Simulation summary

When tantala (I4₁/amd, tetragonal) is calculated with DFT (r2SCAN), the theoretical density is 7.60 g/cm³, the decomposition energy ΔEd (compound minus competing phases) is -109 meV atom⁻¹ and the cohesive energy Ec is 7.39 eV per atom. Experiment gives Ta2O5 (rhombic) a density of 8.2 g/cm³ and a cohesive energy of 7.1745 eV per atom (0 K).
We ran DFT-PBEsol on Pt₆CoNiSi₈ (Cm, monoclinic) and found that its theoretical density is 11.14 g/cm³, its average distance from each atom to its closest neighbor is 2.353 angstrom, its a-axis lattice constant is 11.75 angstrom, its lattice constant b is 7.070 angstrom, its c-axis length is 5.431 angstrom and its angle between the a and c axes of the conventional cell is 90.22 degrees.
When HfSiC₂ (P3m1, trigonal) (+1% uniaxial strain along [1-100]) is calculated with DFT-PBEsol, the calculated energy gap is 1.24 eV.
When RuIrCuPt (P4mm, tetragonal) is calculated with DFT (r2SCAN), the ΔHf is -0.04 eV per atom.
When MgGe₅As₂ (P4̄m2, tetragonal) is calculated with hybrid DFT (HSE06), the calculated energy gap is 0.00 eV.
We ran DFT-PBE on ThMn2Ni2Cu (P6/mmm) and found that its ΔHf is -0.14 eV per atom.
When alpha-yttrium sulfide fluoride (P4/nmm, tetragonal) is calculated with optB86b-vdW, the magnetic moment per atom is 0.00 Bohr magnetons per atom.
When Al2PSb (P3m1) (-3% biaxial strain in the (0001) plane) is calculated with DFT-PBEsol, the a-axis lattice constant is 3.972 angstrom, the c-axis length is 6.878 angstrom, the theoretical density is 3.652 g/cm³, the average distance from each atom to its closest neighbor is 2.426 angstrom, the shortest Al nearest-neighbour distance is 2.371 angstrom and the maximum first-shell bond length around aluminum is 2.651 angstrom.